Computed values

amorphous Ge21S25Se8Te46; r²SCAN with HSE06's shift (remark: a learned potential made the glass; this method failed a lab check: Tauc gap, between like materials); calculated Tauc gap 0.922 eV
amorphous Hf75Lu25 oxide; r²SCAN with HSE06's shift (remark: a learned potential made the glass); calculated Tauc gap 5.537 eV; refractive index at 633 nm 2.055
amorphous La0.88Si0.12O1.56; r²SCAN with HSE06's shift (remark: a learned potential made the glass); calculated Tauc gap 5.15 eV; refractive index at 633 nm 2.034
amorphous Hf0.68Ta0.26Zr0.06O2.13; r²SCAN with HSE06's shift (remark: a learned potential made the glass); calculated Tauc gap 4.871 eV; refractive index at 633 nm 2.118